SCAN gives NaAgGa2Te4 (#82) (remark: doubtful: the cell and its end members may not have kept one structure) an energy of mixing from AgGaTe2 and NaGaTe2 in the I-42d structure of 24.01 meV/atom.